{"compound": "GaAl2P3", "space_group": "Imm2", "method": "HSE06 hybrid DFT", "total magnetic moment per atom [Bohr magnetons per atom]": 0.00}
{"compound": "Ca₃PrGe₄", "space_group": "No. 25", "method": "MS2", "remark": "4f moments left out", "total magnetic moment per atom [Bohr magnetons per atom]": 0.00}
{"compound": "Co5GaB2", "space_group": "Immm", "method": "r2SCAN meta-GGA", "total magnetic moment per atom [Bohr magnetons per atom]": 0.75}
{"compound": "chalcopyrite-type zinc tin antimonide", "method": "HSEsol", "total magnetic moment per atom [Bohr magnetons per atom]": 0.00}
{"compound": "LaNpSn6", "space_group": "P4/mmm", "method": "r2SCAN meta-GGA", "total magnetic moment per atom [Bohr magnetons per atom]": 0.00}
{"compound": "ScTi2Pd3", "space_group": "Cmmm", "method": "r2SCAN meta-GGA", "total magnetic moment per atom [Bohr magnetons per atom]": 0.04}
{"compound": "RuCrSb₂", "space_group": "No. 26", "method": "vdW-DF-C09", "total magnetic moment per atom [Bohr magnetons per atom]": 0.72}
{"compound": "Mg₂MnSc₃S₈", "space_group": "No. 12", "method": "r2SCAN meta-GGA", "total magnetic moment per atom [Bohr magnetons per atom]": 0.29}
{"compound": "zinc uranate", "space_group": "No. 14", "method": "r²SCANh", "total magnetic moment per atom [Bohr magnetons per atom]": 0.00}
{"compound": "SrRuTeO6", "space_group": "P312", "system": "at 5 GPa", "method": "optB88-vdW", "total magnetic moment per atom [Bohr magnetons per atom]": 0.22}
{"compound": "KAgYBr6", "space_group": "C2", "method": "r²SCAN+rVV10", "total magnetic moment per atom [Bohr magnetons per atom]": 0.00}
{"compound": "CaRhF₆", "space_group": "No. 166", "method": "DFT (PBEsol)", "total magnetic moment per atom [Bohr magnetons per atom]": 0.12}